- Pd5PtGe3 (Amm2): r2SCAN+SOC unit cell volume 272.6 Å³, number of formula units Z 2
- TlBiTe2 (R-3m, rhombohedral): rVV10 unit cell volume (hexagonal axes) 439.0 Å³, number of formula units Z 3, volume per atom 36.58 Å³
- HfNi6Ge6 (P6/mmm, hexagonal): r2SCAN unit cell volume 171.8 Å³, number of atoms in the cell 13
- In5BiSe (Pm, monoclinic): r2SCAN+rVV10 unit cell volume (Z = 10) 1985 Å³
- Sc3Se (Cmcm, orthorhombic): PBEsol unit cell volume 328.6 Å³, number of atoms in the cell 16, volume per atom 20.54 Å³
- TiMo2 (P-3m1, trigonal): EAM (force field) unit cell volume (3 atoms) 48.98 Å³, volume per atom 16.33 Å³
- LuOCl (Pmmn, orthorhombic): rev-vdW-DF2 unit cell volume 125.5 Å³, number of formula units Z 2
- AgCdInS3 (Cm, monoclinic): r2SCAN+rVV10 unit cell volume 294.5 Å³, number of formula units Z 2, volume per atom 24.54 Å³
- In3Te (Imm2): PET-OMAD-S (machine-learned potential) unit cell volume 223.6 Å³, number of atoms in the cell 8, volume per atom 27.95 Å³
- B11 TiAu (P4/nmm): PBEsol unit cell volume (4 atoms) 65.61 Å³, volume per atom 16.40 Å³
- Eu2O2Br (I4/mmm): PBE unit cell volume (10 atoms) 218.1 Å³
- Be3HgS3Se (P3m1, trigonal): PBEsol unit cell volume 138.9 Å³, number of formula units Z 1